Calculations on orthorhombic CoFeSi (Pnma) with DFT (r2SCAN) yield a shear modulus G of 62 GPa and a Young's modulus of 167 GPa.